Simulation summary

| Crystal | Space group | Method | Result |
|---|---|---|---|
| NbMn2Rh3 | Cmmm, #65 | r²SCAN | formation energy relative to the convex hull 0.0 meV atom⁻¹; cohesive energy 5.38 eV atom⁻¹; total DOS at the Fermi energy 0.46 per eV per atom; bare linear specific-heat coefficient γb 6.48 mJ/(mol K²); mass density 9.54 g/cm3 |
| Zr2Fe3Cu | P63/mmc, #194 | r²SCAN | formation energy relative to the convex hull 64 meV atom⁻¹; cohesive energy 5.01 eV atom⁻¹; total DOS at the Fermi energy 0.72 per eV per atom; bare linear specific-heat coefficient γb 10.26 mJ/(mol K²); mass density 7.75 g/cm3 |
| TaPd4Cu | C2/m | r²SCAN | formation energy relative to the convex hull 26 meV atom⁻¹; cohesive energy 5.05 eV atom⁻¹; total DOS at the Fermi energy 0.41 per eV per atom; bare linear specific-heat coefficient γb 5.82 mJ/(mol K²); mass density 12.6 g/cm3; ΔHf (incl. SOC) -0.345 eV atom⁻¹ |
| HfTi2Fe9 | R-3m | r²SCAN | formation energy relative to the convex hull 35 meV atom⁻¹; cohesive energy 4.95 eV atom⁻¹; total DOS at the Fermi energy 0.37 per eV per atom; bare linear specific-heat coefficient γb 10.6 mJ/(mol K²); mass density 8.03 g/cm3; ΔHf (incl. SOC) -0.140 eV atom⁻¹ |
| Pd6Cu3Sn | P21/m, #11 | r²SCAN | formation energy relative to the convex hull 40 meV atom⁻¹; cohesive energy 4.19 eV atom⁻¹; total DOS at the Fermi energy 0.34 per eV per atom; bare linear specific-heat coefficient γb 7.9 mJ/(mol K²); mass density 10.9 g/cm3; ΔHf (incl. SOC) -0.231 eV atom⁻¹ |
| SrPd2Bi | Pmmn, #59 | r²SCAN+rVV10 | formation energy relative to the convex hull 41 meV atom⁻¹; cohesive energy 3.98 eV atom⁻¹; total DOS at the Fermi energy 0.52 per eV per atom; bare linear specific-heat coefficient γb 4.96 mJ/(mol K²); mass density 8.83 g/cm3; ΔHf (incl. SOC) -0.603 eV atom⁻¹ |
| Ti5TaZn4 | P4/mmm, #123 | r²SCAN | formation energy relative to the convex hull 41 meV atom⁻¹; cohesive energy 3.90 eV atom⁻¹; total DOS at the Fermi energy 0.57 per eV per atom; bare linear specific-heat coefficient γb 13.3 mJ/(mol K²); mass density 7.12 g/cm3; ΔHf (incl. SOC) -0.174 eV atom⁻¹ |
| Sc3NbAl8 | R3m, #160 | r²SCAN | formation energy relative to the convex hull 24 meV atom⁻¹; cohesive energy 4.42 eV atom⁻¹; total DOS at the Fermi energy 0.40 per eV per atom; bare linear specific-heat coefficient γb 11.4 mJ/(mol K²); mass density 3.55 g/cm3 |